compound  space group  method  remark  result  expt.
plattnerite (lead dioxide)  -  PBE0  -  calculated Eg 0.85 eV  optical gap 1.7 eV (β)
La3Mg2Pd2Si4  Immm, no. 71  r2SCAN  metallic, and in good metals electrons carry most of the heat  Pugh ratio (K/G) 1.92; longitudinal wave speed cL 5.15 km s⁻¹; S-wave velocity VS 2.86 km s⁻¹; Debye velocity 3.18 km s⁻¹; Debye temperature TD 338 K; minimum lattice thermal conductivity κ_min 0.77 W/(m K)  -